First-principles data

compound  symmetry  method  calculated band gap [eV]
Ag₈Ge₃S₁₂Si  No. 1  r2SCAN  1.4